Simulation summary

compound & symmetry & functional & result \\
\hline
CaMn$_2$SbO$_4$ & C2/c & r2SCAN+U & magnitude of the Sb quadrupole coupling constant 584 MHz; Sb NQR frequency ν$_{NQR}$ (highest line) 175 MHz \\
BaGeMoO5 & C2/c & r2SCAN+U & magnitude of the Ge quadrupole coupling constant 7.08 MHz; Ge NQR frequency ν$_{NQR}$ (highest line) 1.18 MHz; Mo-site V$_{zz}$ 13.1 ×10²¹ V/m²; EFG asymmetry parameter η at the Mo site 1; magnitude of the Mo quadrupole coupling constant 6.96 MHz; Mo NQR frequency ν$_{NQR}$ (highest line) 1.84 MHz \\
AgRhS$_2$ & R-3m & r²SCAN & magnitude of the S quadrupole coupling constant 3.14 MHz; S NQR frequency ν$_{NQR}$ (highest line) 1.57 MHz \\
SrZnPF & P4/nmm & r²SCAN & magnitude of the Zn quadrupole coupling constant 1.68 MHz; Zn NQR frequency ν$_{NQR}$ (highest line) 0.505 MHz; P-site V$_{zz}$ -0.87 ×10²¹ V/m²; EFG asymmetry parameter η at the P site 0.00; F-site V$_{zz}$ 1.07 ×10²¹ V/m²; EFG asymmetry parameter η at the F site 0.00 \\
Sr$_2$CaSnH$_2$ & Cmcm & r2SCAN+rVV10 & magnitude of the H quadrupole coupling constant 0.0039 MHz; H NQR frequency ν$_{NQR}$ (highest line) 0.0033 MHz \\
SrRuO$_3$ (SRO) & R-3c & r²SCAN & magnitude of the Ru quadrupole coupling constant 9.80 MHz; Ru NQR frequency ν$_{NQR}$ (highest line) 2.94 MHz; O-site V$_{zz}$ 10.1 ×10²¹ V/m²; EFG asymmetry parameter η at the O site 0.02; magnitude of the O quadrupole coupling constant 6.25 MHz; O NQR frequency ν$_{NQR}$ (highest line) 1.87 MHz \\
Na$_3$Mn$_2$CrTe$_6$ & C2/m & r2SCAN+rVV10 & magnitude of the Cr quadrupole coupling constant 1.67 MHz; Cr NQR frequency ν$_{NQR}$ (highest line) 0.837 MHz \\
SrHgGeSe$_4$ & Ama2 & r2SCAN+rVV10 & magnitude of the Ge quadrupole coupling constant 13.3 MHz; Ge NQR frequency ν$_{NQR}$ (highest line) 2.10 MHz \\
LaPt$_3$In$_3$ & P6$_3$/m & r²SCAN & magnitude of the In quadrupole coupling constant 297 MHz; In NQR frequency ν$_{NQR}$ (highest line) 49.0 MHz \\
CuH$_3$IO$_6$·H$_2$O & P2$_1$2$_1$2$_1$ & r2SCAN+rVV10 & magnitude of the I quadrupole coupling constant 173 MHz; I NQR frequency ν$_{NQR}$ (highest line) 47.3 MHz \\
LaInSn$_6$ & P4/mmm & r²SCAN & magnitude of the In quadrupole coupling constant 46.6 MHz; In NQR frequency ν$_{NQR}$ (highest line) 7.76 MHz \\
BaCu$_9$Ge$_4$ & I4/mcm & r²SCAN & magnitude of the Ge quadrupole coupling constant 30.1 MHz; Ge NQR frequency ν$_{NQR}$ (highest line) 4.94 MHz \\